Computed values

According to r2SCAN+rVV10, RbK2Tl2Cl5 (space group Immm, #71) has a quadrupole coupling size (K) of 0.605 MHz, a highest NQR line (K) of 0.327 MHz, a field gradient Vzz (Tl) of -1.33 ×10²¹ V/m² and a field gradient's asymmetry (Tl) of 0.74.
At the r2SCAN level, 2H-Ag shows a thermal expansion at 300 K (a) of 21.0 ppm/K, a thermal expansion at 300 K (b) of 21.0 ppm/K and a thermal expansion at 300 K (c) of 19.5 ppm/K. In experiments on Ag (Fm-3m), the linear thermal expansion coefficient is 19 10⁻⁶/K (>99% pure) and the linear thermal expansion coefficient is 19 10⁻⁶/K (at STP).
At the r2SCAN+rVV10 with HSE06 band edges level, the point defect I_Se in LaSe2 (space group P2_1/c, #14) (4e (0.5, 0.68, 0.38), under optimal growth conditions for forming this defect) (remark: further charges may be stable) shows a formation energy with Fermi level at valence band top (charge +1) of 1.12 eV and a formation energy with Fermi level at valence band top (charge 0) of 1.78 eV.
According to r2SCAN+rVV10, ZnSb2Te (space group R3m, #160) has an energy above hull of 89 meV/atom, a cohesive energy of 2.62 eV/atom, a density of 5.82 g/cm³ and a formation energy with spin-orbit coupling of -0.173 eV/atom.
According to r2SCAN+U, SrCo3(CO3)4 (space group R3, #146) has a mean electron mass of 29.00 m_e.
According to r2SCAN+U, CaFeO2Cl (space group C2/m, #12) has a largest spin moment within a sphere of 3.81 μB.
According to r2SCAN, Ni3Cu (space group P63/mmc) has a field gradient Vzz (Ni) of 0.16 ×10²¹ V/m², a field gradient's asymmetry (Ni) of 0.95, a quadrupole coupling size (Ni) of 0.625 MHz, a highest NQR line (Ni) of 0.356 MHz, a field gradient Vzz (Cu) of -1.07 ×10²¹ V/m² and a field gradient's asymmetry (Cu) of 0.00.
According to r2SCAN+rVV10, Pm-3m LaAlO3(110) on F-43m Li2AgSb(110) has a work of separation of 1.30 J/m², a shortest distance across of 1.78 Å and an interface dipole of -1.09 eV.